| Compound | Space group | Case | Theory | Remark | Result |
|---|---|---|---|---|---|
| beta-Ga2O3 | - | complex formed by Si replacing Ga and an O vacancy defect (Si_Ga–Vac_O) | HSE06 | Si_Ga–v_O(+3) has rearranged away from the named sites | metastable (3+/2+) thermodynamic transition level above the valence band edge 3.89 eV; metastable (3+/2+) thermodynamic transition level below the conduction band edge 0.29 eV |
| polar orthorhombic HfO2 | Pca2_1, #29 | complex formed by Ta replacing Hf and H in an interstitial position (Ta_Hf–H_i) | HSE06 | some electrons of Ta_Hf–H_i(-5) may be the host's own | metastable (4-/5-) thermodynamic transition level above the valence band edge 5.51 eV; metastable (4-/5-) thermodynamic transition level below the conduction band edge 0.57 eV |